r2SCAN gives BaInGa3 (space group I4mm) a Ba 5d partial density of states at the Fermi level per eV per Ba atom of 0.23, an In 5s partial density of states at the Fermi level per eV per In atom of 0.012, an In 5p partial density of states at the Fermi level per eV per In atom of 0.25, a Ga 4s partial density of states at the Fermi level per eV per Ga atom of 0.065 and a Ga 4p partial density of states at the Fermi level per eV per Ga atom of 0.26. r2SCAN gives a (001)-oriented tetragonal ZnIn2SnP4 surface (space group I-42m) (outermost layer half a layer of ZnSn, subsurface 2 P) an avg. surface energy γ_s of 0.96 J m-2, an occupied surface-state energy relative to the VBM of 0.19 eV and an average of the principal surface stresses (mean of both faces, tension positive) of 1.3 N/m. r²SCAN+rVV10 predicts that monoclinic C6H4N2O2S3 (space group P2_1/c) has an energy above the hull (EAH) of 347 meV per atom, a cohesive energy (E_coh) of 4.77 eV atom⁻¹ and a mass density of 1.83 g/cm³. r²SCAN+D3(BJ) gives monoclinic HgIrCl6 (space group C2) a mean interlayer d-spacing of 5.532 Å. SevenNet-0 (machine-learned potential) predicts that rhombohedral Cd7S3SeTe3 (space group R3m) has an enthalpy of formation of -0.39 eV atom⁻¹. LDA predicts that PuGa3 (space group Pm-3m) has a B_0 of 97 GPa. optPBE-vdW gives trigonal Cd2OS (space group P3m1) (at 0.5 GPa) a theoretical E_g of 0.00 eV. r2SCAN gives the (0001) surface of α-GeTe (space group R3m) (remark: may be polar) a specific surface energy of 0.25 J m-2.